{"formula": "CrSbI6", "sg": "C2", "xc": "r2SCAN+U+rVV10", "electron mass within layers [m_e]": 2.9, "electron density of states mass [m_e]": 1.7, "effective density of conduction states at 300 K [per cm³]": 5.6e+19, "distance to the next conduction band of its spin [eV]": 0.13, "distance to the conduction bottom of the other spin [eV]": 1.59, "hole mass [m_e]": 1.5}
{"formula": "TiCl3", "sg": "C2/c", "xc": "r2SCAN+U+rVV10", "electron mass within layers [m_e]": 11, "electron density of states mass [m_e]": 8.7, "effective density of conduction states at 300 K [per cm³]": 6.4e+20, "distance to the next conduction band of its spin [eV]": 0.00, "hole density of states mass [m_e]": 15, "effective density of valence states at 300 K [per cm³]": 1.4e+21}
{"formula": "ZnMnIn4S8", "sg": "Cm", "xc": "r2SCAN+rVV10", "electron mass within layers [m_e]": 0.22, "electron density of states mass [m_e]": 0.21, "effective density of conduction states at 300 K [per cm³]": 2.5e+18, "distance to the next conduction band of its spin [eV]": 0.75, "hole mass [m_e]": 2.1, "hole mass within layers [m_e]": 1.4}
{"formula": "CrPaCl6", "sg": "C2/m", "xc": "r2SCAN+U+rVV10", "electron mass within layers [m_e]": 2.1, "electron density of states mass [m_e]": 5.9, "effective density of conduction states at 300 K [per cm³]": 3.6e+20, "distance to the next conduction band of its spin [eV]": 0.47, "distance to the conduction bottom of the other spin [eV]": 0.85, "hole density of states mass [m_e]": 21}
{"formula": "Ge3MoF9", "sg": "Cc", "xc": "r2SCAN+U", "electron mass within layers [m_e]": 1.8, "electron density of states mass [m_e]": 1.8, "effective density of conduction states at 300 K [per cm³]": 5.9e+19, "distance to the next conduction band of its spin [eV]": 0.16, "distance to the conduction bottom of the other spin [eV]": 0.10, "hole mass [m_e]": 9.1}
{"formula": "Ag(NO3)2", "sg": "P21/c", "xc": "r2SCAN+rVV10", "electron mass within layers [m_e]": 2.2, "electron density of states mass [m_e]": 4.9, "effective density of conduction states at 300 K [per cm³]": 2.7e+20, "distance to the next conduction band of its spin [eV]": 0.30, "distance to the conduction bottom of the other spin [eV]": 2.69, "hole mass [m_e]": 3.3}
{"formula": "LaS2Br2", "sg": "C2/m", "xc": "r2SCAN+rVV10", "electron mass within layers [m_e]": 15, "electron density of states mass [m_e]": 12, "effective density of conduction states at 300 K [per cm³]": 1e+21, "distance to the next conduction band [eV]": 1.64, "hole mass [m_e]": 22, "hole mass within layers [m_e]": 20}
{"formula": "Mn4GeS8", "sg": "F222", "xc": "DFT-r2SCAN", "electron mass within layers [m_e]": 0.70, "electron density of states mass [m_e]": 1.5, "effective density of conduction states at 300 K [per cm³]": 4.6e+19, "distance to the next conduction band of its spin [eV]": 0.03, "hole mass [m_e]": 2.0, "hole mass within layers [m_e]": 3.9}
{"formula": "CaCdBr4", "sg": "C2/m", "xc": "r2SCAN+rVV10", "electron mass within layers [m_e]": 0.34, "electron density of states mass [m_e]": 0.38, "effective density of conduction states at 300 K [per cm³]": 5.9e+18, "distance to the next conduction band [eV]": 1.82, "hole mass [m_e]": 2.3, "hole mass within layers [m_e]": 5.1}
{"formula": "CuP2Se", "sg": "Pbca", "xc": "r2SCAN+rVV10", "electron mass within layers [m_e]": 0.61, "electron density of states mass [m_e]": 1.7, "effective density of conduction states at 300 K [per cm³]": 5.4e+19, "distance to the next conduction band [eV]": 0.00, "hole mass [m_e]": 0.80, "hole mass within layers [m_e]": 1.2}
{"formula": "CaPaCl6", "sg": "C2/m", "xc": "r2SCAN+rVV10", "electron mass within layers [m_e]": 4.5, "electron density of states mass [m_e]": 6.4, "effective density of conduction states at 300 K [per cm³]": 4e+20, "distance to the next conduction band of its spin [eV]": 0.03, "distance to the conduction bottom of the other spin [eV]": 0.45, "hole density of states mass [m_e]": 21}
{"formula": "SrNi(CN)4·5H2O", "sg": "C2/m", "xc": "r2SCAN+rVV10", "electron mass within layers [m_e]": 2.6, "electron density of states mass [m_e]": 2.4, "effective density of conduction states at 300 K [per cm³]": 9.3e+19, "distance to the next conduction band [eV]": 1.23, "hole mass [m_e]": 2.7, "hole density of states mass [m_e]": 7.5}
{"formula": "NpTe2Br2", "sg": "C2/m", "xc": "r2SCAN+rVV10", "electron mass within layers [m_e]": 2.0, "electron density of states mass [m_e]": 2.3, "effective density of conduction states at 300 K [per cm³]": 8.7e+19, "distance to the next conduction band of its spin [eV]": 0.59, "hole mass [m_e]": 2.7, "hole mass within layers [m_e]": 4.2}
{"formula": "C4H4ILiO5", "sg": "P21/c", "xc": "r2SCAN+rVV10", "electron mass within layers [m_e]": 3.4, "electron density of states mass [m_e]": 4.8, "effective density of conduction states at 300 K [per cm³]": 2.6e+20, "distance to the next conduction band [eV]": 0.00, "hole mass [m_e]": 3.2, "hole mass within layers [m_e]": 8.0}
{"formula": "TlPH2Se2", "sg": "C2/m", "xc": "r2SCAN+rVV10", "electron mass within layers [m_e]": 0.42, "electron density of states mass [m_e]": 0.65, "effective density of conduction states at 300 K [per cm³]": 1.3e+19, "distance to the next conduction band [eV]": 0.55, "hole mass [m_e]": 1.2, "hole mass within layers [m_e]": 1.1}